Simulation summary

compound	symmetry	system	functional	result
In$_2$PdMg$_2$	I4$_1$/amd	-	r²SCAN	width of the photon-energy range with hyperbolic dispersion 0.00 eV; average interband ε₂ between 800 and 2500 nm 37
Ru$_2$TiSc	P4/mmm	-	r²SCAN	Sc 3d PDOS per atom integrated over occupied states 1.9; normalized first moment of the occupied Sc 3d projected density of states about E$_F$ -2.05 eV; Ti 3d PDOS per atom integrated over occupied states 2.7; normalized first moment of the occupied Ti 3d projected density of states about E$_F$ -1.97 eV; Ru 4d PDOS per atom integrated over occupied states 7.5; normalized first moment of the occupied Ru 4d projected density of states about E$_F$ -2.07 eV
YbRaF$_5$	C2/c	-	HSE06	calculated bandgap energy 6.46 eV
titanium disulfide	R-3m	2p core orbital of titanium, reference: titanium, in space group 194	r²SCAN	initial-state contribution to the core-level shift 1.16 eV
PbGeP$_2$O$_8$	C2/c	-	r²SCAN shifted to the HSE06 gap	refractive index n (λ → ∞) 1.77; optical dielectric constant 3.15; 589 nm refractive index 1.80; optical birefringence (λ → ∞) 0.031; birefringence Δn at 589 nm 0.032; Abbe number (ν$_d$) 50
Hg$_5$MgSeTe$_5$	P3m1	[1-100] axis strained uniaxially by -2.25%	PET-OMAD-S+D3(BJ) (machine-learned potential)	strain-induced change in total energy 1.446 meV atom⁻¹; longitudinal stress in uniaxial tension (+) or compression (−) -0.649 GPa
Al$_9$Ni$_3$Y (10-11)	R32	Al termination above Ni	r²SCAN	vacuum work function 4.63 eV
FeCu$_2$F$_6$	P2$_1$/c	-	r²SCAN+U	elastic modulus c$_{46}$ 1.5 GPa